First-principles data

At the r2SCAN+U+rVV10 level, KCoFe2Cl8 (space group P1) shows an electron density of states mass of 11 m_e, an effective density of conduction states at 300 K of 9e+20 per cm³, a distance to the next conduction band of its spin of 0.03 eV, a distance to the conduction bottom of the other spin of 1.24 eV, a hole mass of 14 m_e and a hole density of states mass of 8.0 m_e. At the r2SCAN+rVV10 level, monoclinic Dy1 Rb2 S4 Y1 (space group P2/m) shows an electron density of states mass of 1.2 m_e, an effective density of conduction states at 300 K of 3.4e+19 per cm³, a distance to the next conduction band of 0.01 eV, a hole mass of 0.89 m_e, a hole density of states mass of 1.8 m_e and an effective density of valence states at 300 K of 6e+19 per cm³. At the r2SCAN+U level, trigonal Co1 Mg1 O6 Te1 (space group P312) shows an electron density of states mass of 4.3 m_e, an effective density of conduction states at 300 K of 2.2e+20 per cm³, a distance to the next conduction band of its spin of 0.51 eV, a hole mass of 4.1 m_e, a hole density of states mass of 10 m_e and an effective density of valence states at 300 K of 8.4e+20 per cm³. According to r2SCAN, rhombohedral Mo6 S8 Zr1 (space group R3̄) has an electron density of states mass of 2.8 m_e, an effective density of conduction states at 300 K of 1.2e+20 per cm³, a distance to the next conduction band of 0.00 eV, a hole mass of 0.84 m_e, a hole density of states mass of 3.9 m_e and an effective density of valence states at 300 K of 2e+20 per cm³. According to r2SCAN, orthorhombic bismuth vanadate (space group Pbcn) has an electron density of states mass of 5.1 m_e, an effective density of conduction states at 300 K of 2.9e+20 per cm³, a distance to the next conduction band of 0.00 eV, a hole mass of 1.1 m_e, a hole density of states mass of 2.6 m_e and an effective density of valence states at 300 K of 1.1e+20 per cm³. According to r2SCAN, K2SeS2O6 (space group P21/c) has an electron density of states mass of 7.5 m_e, an effective density of conduction states at 300 K of 5.2e+20 per cm³, a distance to the next conduction band of 0.00 eV, a hole mass of 11 m_e, a hole density of states mass of 9.9 m_e and an effective density of valence states at 300 K of 7.8e+20 per cm³. At the r2SCAN level, orthorhombic Cl1 F2 Na1 Pb1 (space group Cmcm) shows an electron density of states mass of 0.92 m_e, an effective density of conduction states at 300 K of 2.2e+19 per cm³, a distance to the next conduction band of 0.51 eV, a hole mass of 2.6 m_e, a hole density of states mass of 6.7 m_e and an effective density of valence states at 300 K of 4.4e+20 per cm³. According to r2SCAN, strontiohurlbutite (SrBe₂(PO₄)₂) has an electron density of states mass of 0.53 m_e, an effective density of conduction states at 300 K of 9.6e+18 per cm³, a distance to the next conduction band of 1.30 eV, a hole mass of 25 m_e, a hole density of states mass of 21 m_e and an effective density of valence states at 300 K of 2.4e+21 per cm³. According to r2SCAN+rVV10, monoclinic Ge2 S3 Se1 (space group Cm) has an electron density of states mass of 0.60 m_e, an effective density of conduction states at 300 K of 1.2e+19 per cm³, a distance to the next conduction band of 1.82 eV, a hole mass of 2.1 m_e, a hole density of states mass of 3.4 m_e and an effective density of valence states at 300 K of 1.6e+20 per cm³. At the r2SCAN level, orthorhombic lithium titanyl arsenate (space group Pnma) shows an electron density of states mass of 22 m_e, an effective density of conduction states at 300 K of 2.6e+21 per cm³, a distance to the next conduction band of 0.00 eV, a hole mass of 3.1 m_e, a hole density of states mass of 5.1 m_e and an effective density of valence states at 300 K of 2.9e+20 per cm³. At the r2SCAN+rVV10 level, triclinic diphosphorus tetrabromide (space group P1̄) shows an electron density of states mass of 1.3 m_e, an effective density of conduction states at 300 K of 3.6e+19 per cm³, a distance to the next conduction band of 0.78 eV, a hole mass of 1.7 m_e, a hole density of states mass of 2.1 m_e and an effective density of valence states at 300 K of 7.6e+19 per cm³. According to r2SCAN+U, tetragonal Ba1 Co1 Cu1 O5 Y1 (space group P4/nmm) has an electron density of states mass of 2.2 m_e, an effective density of conduction states at 300 K of 8.3e+19 per cm³, a distance to the next conduction band of its spin of 0.00 eV, a hole mass of 0.92 m_e, a hole density of states mass of 3.6 m_e and an effective density of valence states at 300 K of 1.7e+20 per cm³. At the r2SCAN level, hexagonal Ca3 O3 S4 V2 (space group P6₃) shows an electron density of states mass of 4.2 m_e, an effective density of conduction states at 300 K of 2.1e+20 per cm³, a distance to the next conduction band of its spin of 0.46 eV, a distance to the conduction bottom of the other spin of 0.44 eV, a hole mass of 1.8 m_e and a hole density of states mass of 6.2 m_e. At the r2SCAN+rVV10 level, orthorhombic Al2 Eu1 S2 Se2 (space group Cccm) shows an electron density of states mass of 0.47 m_e, an effective density of conduction states at 300 K of 8e+18 per cm³, a distance to the next conduction band of its spin of 0.32 eV, a distance to the conduction bottom of the other spin of 0.38 eV, a hole density of states mass of 30 m_e and an effective density of valence states at 300 K of 4.1e+21 per cm³. At the r2SCAN level, monoclinic potassium selenate tellurate (space group C2/c) shows an electron density of states mass of 0.69 m_e, an effective density of conduction states at 300 K of 1.4e+19 per cm³, a distance to the next conduction band of 0.42 eV, a hole mass of 20 m_e, a hole density of states mass of 16 m_e and an effective density of valence states at 300 K of 1.7e+21 per cm³. According to r2SCAN+U, FeSn2F6 (space group P21/c) has an electron density of states mass of 1.5 m_e, an effective density of conduction states at 300 K of 4.6e+19 per cm³, a distance to the next conduction band of its spin of 0.02 eV, a hole density of states mass of 34 m_e, an effective density of valence states at 300 K of 5e+21 per cm³ and a distance to the next valence band of its spin of 1.38 eV. At the r2SCAN level, cubic Co4 Cu1 Ga1 S8 (space group F4̄3m) shows an electron density of states mass of 4.2 m_e, an effective density of conduction states at 300 K of 2.2e+20 per cm³, a distance to the next conduction band of 0.00 eV, a hole mass of 4.0 m_e, a hole density of states mass of 17 m_e and an effective density of valence states at 300 K of 1.8e+21 per cm³. At the r2SCAN+rVV10 level, tetragonal Cl4 Cs2 I2 Te1 (space group I4/mmm) shows an electron density of states mass of 1.2 m_e, an effective density of conduction states at 300 K of 3.4e+19 per cm³, a distance to the next conduction band of 1.10 eV, a hole mass of 1.9 m_e, a hole density of states mass of 2.5 m_e and an effective density of valence states at 300 K of 9.8e+19 per cm³. According to r2SCAN+rVV10, monoclinic Cl7 Cs1 Hg3 (space group C2/m) has an electron density of states mass of 0.55 m_e, an effective density of conduction states at 300 K of 1e+19 per cm³, a distance to the next conduction band of 1.24 eV, a hole mass of 2.2 m_e, a hole density of states mass of 5.7 m_e and an effective density of valence states at 300 K of 3.4e+20 per cm³. At the r2SCAN+rVV10 level, rhombohedral Cs4 La3 Se8 U1 (space group R3̄m) shows an electron density of states mass of 1.1 m_e, an effective density of conduction states at 300 K of 2.8e+19 per cm³, a distance to the next conduction band of its spin of 0.00 eV, a hole density of states mass of 16 m_e, an effective density of valence states at 300 K of 1.7e+21 per cm³ and a distance to the next valence band of its spin of 0.00 eV. According to r2SCAN, monoclinic C1 Cs1 O3 Rb1 (space group C2/c) has an electron density of states mass of 0.51 m_e, an effective density of conduction states at 300 K of 9.1e+18 per cm³, a distance to the next conduction band of 1.32 eV, a hole mass of 15 m_e, a hole density of states mass of 13 m_e and an effective density of valence states at 300 K of 1.2e+21 per cm³. At the r2SCAN level, orthorhombic ytterbium orthoaluminate shows an electron density of states mass of 14 m_e, an effective density of conduction states at 300 K of 1.3e+21 per cm³, a distance to the next conduction band of its spin of 0.00 eV, a hole mass of 8.1 m_e, a hole density of states mass of 7.5 m_e and an effective density of valence states at 300 K of 5.2e+20 per cm³. According to r2SCAN, hexagonal La4 Mn1 O1 Se6 (space group P6₃mc) has an electron density of states mass of 3.3 m_e, an effective density of conduction states at 300 K of 1.5e+20 per cm³, a distance to the next conduction band of its spin of 0.00 eV, a hole mass of 1.5 m_e, a hole density of states mass of 2.8 m_e and an effective density of valence states at 300 K of 1.2e+20 per cm³. At the r2SCAN+rVV10 level, monoclinic Rb2 S6 Sr2 U1 (space group C2/m) shows an electron density of states mass of 32 m_e, an effective density of conduction states at 300 K of 4.5e+21 per cm³, a distance to the next conduction band of 0.31 eV, a hole mass of 2.3 m_e, a hole density of states mass of 4.2 m_e and an effective density of valence states at 300 K of 2.1e+20 per cm³. At the r2SCAN+rVV10 level, monoclinic Cs2 H1 I1 Se1 (space group P2₁/m) shows an electron density of states mass of 0.54 m_e, an effective density of conduction states at 300 K of 1e+19 per cm³, a distance to the next conduction band of 0.37 eV, a hole mass of 3.2 m_e, a hole density of states mass of 5.0 m_e and an effective density of valence states at 300 K of 2.8e+20 per cm³. According to r2SCAN+U, trigonal F6 Fe1 Rh1 (space group P3̄1c) has an electron density of states mass of 8.8 m_e, an effective density of conduction states at 300 K of 6.6e+20 per cm³, a distance to the next conduction band of its spin of 0.00 eV, a distance to the conduction bottom of the other spin of 0.75 eV, a hole mass of 7.8 m_e and a hole density of states mass of 11 m_e. According to r2SCAN+rVV10, trigonal Ag1 Al1 Cl6 Tl2 (space group P3̄m1) has an electron density of states mass of 1.2 m_e, an effective density of conduction states at 300 K of 3.1e+19 per cm³, a distance to the next conduction band of 0.65 eV, a hole mass of 4.9 m_e, a hole density of states mass of 8.4 m_e and an effective density of valence states at 300 K of 6.1e+20 per cm³. According to r2SCAN+rVV10, trigonal Br2 Po1 Ra2 (space group P3̄m1) has an electron density of states mass of 0.24 m_e, an effective density of conduction states at 300 K of 2.9e+18 per cm³, a distance to the next conduction band of 0.99 eV, a hole mass of 2.6 m_e, a hole density of states mass of 6.5 m_e and an effective density of valence states at 300 K of 4.2e+20 per cm³. According to r2SCAN, monoclinic Cd1 Cu2 S2 Se2 Sn1 (space group C2) has an electron density of states mass of 0.050 m_e, an effective density of conduction states at 300 K of 2.8e+17 per cm³, a distance to the next conduction band of 1.97 eV, a hole mass of 0.89 m_e, a hole density of states mass of 1.8 m_e and an effective density of valence states at 300 K of 5.9e+19 per cm³. At the r2SCAN level, monoclinic Ag1 As1 S2 (space group C2/c) shows an electron density of states mass of 0.90 m_e, an effective density of conduction states at 300 K of 2.1e+19 per cm³, a distance to the next conduction band of 0.13 eV, a hole mass of 0.51 m_e, a hole density of states mass of 1.1 m_e and an effective density of valence states at 300 K of 3e+19 per cm³. At the r2SCAN level, triclinic Ba4 Bi2 O9 (space group P1̄) shows an electron density of states mass of 0.86 m_e, an effective density of conduction states at 300 K of 2e+19 per cm³, a distance to the next conduction band of 1.20 eV, a hole mass of 11 m_e, a hole density of states mass of 10 m_e and an effective density of valence states at 300 K of 7.9e+20 per cm³. At the r2SCAN+rVV10 level, monoclinic Cl6 Cu1 Mg1 Rb1 (space group C2) shows an electron density of states mass of 8.2 m_e, an effective density of conduction states at 300 K of 5.8e+20 per cm³, a hole mass of 8.2 m_e, a hole density of states mass of 9.8 m_e, an effective density of valence states at 300 K of 7.7e+20 per cm³ and a distance to the next valence band of 0.15 eV.